Simulation summary

At the r2SCAN meta-GGA level, a (001)-oriented β-HfMo2O8 surface (C2/c, no. 15) (outermost layer O, subsurface O and O, from the bulk band edges) shows a surface electron affinity (EA) of 5.11 eV.
According to r2SCAN+rVV10, a (100)-oriented NaLiTe surface (P4/nmm, no. 129) (6.7 Å slab) has a surface electron affinity (EA) of 2.71 eV.
At the r2SCAN+U level, a (110)-oriented MnSnGeO6 surface (P42nm, no. 102) (outermost layer 2 O, subsurface O, from the bulk band edges) shows a surface electron affinity (EA) of 6.10 eV.
According to DFT (PBEsol), a (100)-oriented MgAg2GeS4 surface (I-4, no. 82) (8.5 Å slab) has a surface electron affinity (EA) of 4.75 eV.
According to DFT (PBEsol), a (11-20)-oriented GdZnPO surface (R-3m, no. 166) (3.9 Å slab) has a surface electron affinity (EA) of 3.12 eV.
At the r2SCAN meta-GGA level, a (110)-oriented PbHfO3 surface (C2/m, no. 12) (11.2 Å slab) shows a surface electron affinity (EA) of 2.25 eV.
At the HSE06 hybrid DFT level, the (10-1) facet of Fe2O2(TeO3) (P21/c, no. 14) (outermost layer O, subsurface O and Fe, from the bulk band edges) shows a surface electron affinity (EA) of 4.07 eV.
At the r2SCAN meta-GGA level, the (101) surface of Ba3SiO5 (I4/mcm) (ending in half a plane of O over O and Ba, from the bulk band edges) shows a surface electron affinity (EA) of 0.36 eV.
According to r2SCAN meta-GGA, a (011)-oriented δ-SrSiO3 surface (outermost layer O, subsurface Sr, from the bulk band edges) has a surface electron affinity (EA) of 1.33 eV.
At the HSE06@PBE level, a two-dimensional (2D) nanosheet of SnS2 (both in-plane lattice constants changed by +2%) shows an electron affinity (EA) of 5.04 eV.
According to r2SCAN meta-GGA, a (100)-oriented Au3SnP7 surface (P21/m, no. 11) (outermost layer Au2Sn, subsurface 2 P, from the bulk band edges) has a surface electron affinity (EA) of 4.73 eV.
According to HISS, a two-dimensional (2D) nanosheet of HfSnPtS6 (P312, no. 149) (1 monolayer) has a surface electron affinity (EA) of 4.68 eV.
According to r2SCAN meta-GGA, a (11-2)-oriented BaHf(PO4)2 surface (C2/m, no. 12) (outermost layer O, subsurface O, O and PO, from the bulk band edges) has a surface electron affinity (EA) of 2.26 eV.
At the r2SCAN meta-GGA level, a (010)-oriented Cd2P3I surface (C2/c, no. 15) (9.3 Å slab) shows a surface electron affinity (EA) of 4.22 eV.
At the r2SCAN meta-GGA level, a (11-20)-oriented CaP surface (P-62m, no. 189) (outermost layer 2 Ca, subsurface Ca and 6 P, from the bulk band edges) (remark: The ionisation energy lies outside the usual range, so it may be wrong) shows a surface electron affinity (EA) of 1.47 eV.
At the HSE06 hybrid DFT level, the (010) surface of GeBr2F10 (P21/c) (ending in F over F and Br, from the bulk band edges) shows a surface electron affinity (EA) of 4.50 eV.
At the r2SCAN meta-GGA level, a (010)-oriented double perovskite La2ZnRhO6 surface (11.3 Å slab) shows a surface electron affinity (EA) of 5.04 eV.
At the r2SCAN+rVV10 level, a (210)-oriented ordered Cd0.25Zn0.75Te surface (P-43m, no. 215) (outermost layer a half layer of Zn, subsurface Te, from the bulk band edges) shows a surface electron affinity (EA) of 3.89 eV.
According to r2SCAN meta-GGA, a (001)-oriented LaY(AsO4)2 surface (I-4, no. 82) (outermost layer 2 O, subsurface LaAs, from the bulk band edges) has a surface electron affinity (EA) of 2.37 eV.
At the r2SCAN+rVV10 level, the (010) surface of UTe4Br5 (P-1) (ending in Br over Br and Te, from the bulk band edges) shows a surface electron affinity (EA) of 5.09 eV.
According to WC, a film, in (010) orientation, of NaGaO2 (approximately 7 Å thick, with Ag on the outermost Na sites) has an electron affinity (EA) of 4.88 eV.
According to r2SCAN+rVV10, a (001)-oriented Ca3AlSb3 surface (Pnma, no. 62) (outermost layer Ca, subsurface CaSb, from the bulk band edges) has a surface electron affinity (EA) of 2.12 eV.
At the HSE06 hybrid DFT level, a (110)-oriented Ba2PdO3 surface (Immm, no. 71) (outermost layer a half layer of O, subsurface Ba2PdO2, from the bulk band edges) shows a surface electron affinity (EA) of 2.70 eV.
At the r2SCAN meta-GGA level, a (010)-oriented CoPSe surface (Pbca, no. 61) (outermost layer Se, subsurface CoP, from the bulk band edges) shows a surface electron affinity (EA) of 4.72 eV.